r2SCAN+rVV10 gives a-Ge<sub>12</sub>Sb<sub>11</sub>Te<sub>50</sub>Se<sub>27</sub> (remark: a learned potential made the glass) a mass density of 5.264 g/cm^3, a Young's modulus (Y) of 18.961 GPa, a mean number of nearest neighbours of 2.492, an avg. bond length of 2.661 Å and a formation energy of -0.031 eV/atom.